First-principles data

crystal & symmetry & functional & calculated band gap [eV] \\
\hline
Cu2CrF6 & Pnnm & HSE06 hybrid DFT & 0.38 \\
TiSe & P-6m2 & HISS+SOC & 0.00 \\